FeSe3TlU (Cmcm) was studied in r2SCAN+rVV10, where its sizes of spin moments (with spin-orbit coupling, Fe) equals 3.12 μB, its sizes of spin moments (with spin-orbit coupling, U) equals 2.06 μB and its net spin moment (with spin-orbit coupling) equals 1.10 μB per formula unit.
Within DFT (r2SCAN), Cs3RbSb4Sn4 (Cm) is found to have a density of 4.848 g/cm³, a mean distance to the nearest neighbour of 3.215 Å, a lattice constant a of 29.37 Å, a lattice constant b of 4.499 Å, a lattice constant c of 7.773 Å and a β of the conventional cell of 105.3 °.
N3NiSr (C2/m) was studied in DFT (r2SCAN), where its electronic permittivity equals 6.85, its ionic permittivity equals 4.04, its refractive index equals 2.62, its birefringence equals 1.169, its reflectance below the gap equals 0.200 and its electronic polarisability equals 13.4 Å³ per formula unit.
CsCu2Se4V (Pma2) was studied in DFT (r2SCAN), where its volume equals 29.8 Å³ per atom.
a CaMg5Se6(1 1 -1) slab (C2/m) (Se-terminated, with 2 Mg beneath, from the bulk band edges) was studied in hybrid DFT (HSE06), where its surface ionization energy equals 6.30 eV.
The (001) surface of Y3Au2Al (P4/mmm) (ending in Y over Al) was studied in DFT (r2SCAN), where its work function equals 3.40 eV.
Within r2SCAN+U, BaCo2O8V2 (I41/acd) is found to have a bulk over shear modulus of 2.05, a longitudinal sound speed of 5.71 km/s, a transverse sound speed of 3.10 km/s, a mean sound speed of 3.46 km/s, a Debye temperature of 443 K and a minimum lattice thermal conductivity of 1.2 W/(m K).
Al3Cu2NiY3 (P-62m) was studied in hybrid DFT (HSE06), where its calculated band gap equals 0.00 eV.
CrGeNb (P-62m) was studied in DFT (r2SCAN), where its mean spins with what they induce (Cr) equals 2.36 μB.
KP2Se6Y (P212121) was studied in r2SCAN+rVV10, where its energy above hull equals 0.0 meV/atom, its cohesive energy equals 3.80 eV/atom and its density equals 4.09 g/cm³.
Within DFT (r2SCAN), CdHg4S5 (Imm2) is found to have an energy of formation of -0.35 eV per atom.
Within DFT (r2SCAN), an Al2Te6Zn3(2 0 -1) slab (C2) is found to have a surface ionization energy of 5.36 eV.
ZrPtGe2 (P4/nmm) was studied in TM, where its volume equals 16.9 Å³ per atom.
monolayer YOI stacked on monolayer W0.5Mo0.5Te2 was studied in r2SCAN+rVV10 with HSE06 band edges (remark: this method failed a lab check: barrier for holes), where its hole barrier from the lower sheet into the upper equals 1.97 eV.
AuCa2NNi (P4/mmm) was studied in hybrid DFT (HSE06), where its calculated band gap equals 0.00 eV.
Sr2CuO2F (R-3m) was studied in hybrid DFT (HSE06), where its calculated band gap equals 3.83 eV.
Within hybrid DFT (HSE06), a neutral Te-on-Se antisite in a sheet of Pt3TeS4Se (36-atom cell) (remark: doubtful) is found to have an ionization potential of 5.80 eV.
Within DFT (r2SCAN), IO3Tl (R3m) is found to have a strongest Raman line of 747 cm-1, a strongest Raman line percent of area of 49, a strongest Raman line efficiency of 1300 ×10⁻⁹ per cm per sr, a total Raman efficiency of 2700 ×10⁻⁹ per cm per sr and a mean electronic permittivity of 4.28.
Within DFT (r2SCAN), Mo3W (Immm) is found to have a states at the Fermi level of 0.50 per eV per atom.
α-O2Pb was studied in DFT (r2SCAN), where its calculated band gap equals 0.00 eV. In the lab, O2Pb (β, P42/mnm) shows an optical gap of 1.7 eV.
CuGaIrZn (F-43m) was studied in DFT-PBEsol (remark: doubtful: the cell is unstable against strain in DFT), where its elastic constant C11 equals 167.2 GPa, its elastic constant C12 equals 191.7 GPa and its elastic constant C44 equals 89.64 GPa.
Within rVV10, Hg2I2P (P-1) is found to have an energy of formation of -0.34 eV per atom.
NiSbZr (P-6m2) was studied in DFT (r2SCAN), where its unscreened plasma energy of free electrons equals 3.92 eV, its least unscreened plasma energy over polarisations equals 3.70 eV, its lowest plasmon equals 17.11 eV, its sunlight absorbed by an opaque piece equals 51 %, its daylight through a 10 nm film equals 25 % and its width of hyperbolic range equals 0.00 eV.
Within DFT (r2SCAN), O4SnSr2 (Pbam) (evaluated at temperature T = 300 K) is found to have a median free path (heat carriers) of 54 nm, a median speed (heat carriers) of 3.0 km/s and a median lifetime (heat carriers) of 16 ps.
The (110) surface of Ag2GeSiS4 (Pmn21) (10.3 Å film) was studied in DFT-PBEsol, where its surface ionization energy equals 5.52 eV.
Ba3Ir4Sn4 (I-43m) was studied in DFT (r2SCAN), where its states at the Fermi level per eV per atom of its element (Ba 5d) equals 0.51, its states at the Fermi level per eV per atom of its element (Ir 5d) equals 0.71, its states at the Fermi level per eV per atom of its element (Sn 5s) equals 0.067 and its states at the Fermi level per eV per atom of its element (Sn 5p) equals 0.45.
Within optB86b-vdW, Ir (biaxially strained by +1.6% in the (111) plane) is found to have a resistivity times mean free path, ρλ (in the basal plane) of 3.717 10⁻¹⁶ Ω m², a resistivity times mean free path, ρλ (along c) of 3.916 10⁻¹⁶ Ω m², an energy relative to the unstrained cell of 16.94 meV/atom and a mean in-plane stress, positive in tension of 11.41 GPa.
YNi2Ga (P63/mmc) (-4.5% biaxial strain in the (0001) plane, other dimensions held) was studied in DFT (r2SCAN), where its density of states within about 0.2 eV of the Fermi level equals 0.561 states/eV per atom, its energy relative to the unstrained cell equals 71.50 meV/atom and its mean in-plane stress, positive in tension equals -16.81 GPa.
MgPtGe2 (Cmcm) was studied in DFT (r2SCAN), where its absorption of a small sphere in water (400 to 700 nm) equals 12 μm²/μm³ and its absorption of a small sphere in water (700 to 1350 nm) equals 4.6 μm²/μm³.
hexagonal HfPRu was studied in DFT (r2SCAN), where its states at the Fermi level equals 0.70 per eV per atom.
CaRhSc (P4/nmm) was studied in DFT (r2SCAN), where its interband ε2 (3 eV) equals 13 and its interband ε2 (5 eV) equals 5.3.
Holes in HgNa2O2 (I4/mmm) was studied in r2SCAN + spin-orbit coupling, where its highest power factor over relaxation time (300 K) equals 22 ×10¹⁰ W/(m K² s), its highest power factor over relaxation time (600 K) equals 40 ×10¹⁰ W/(m K² s) and its highest power factor over relaxation time (900 K) equals 47 ×10¹⁰ W/(m K² s).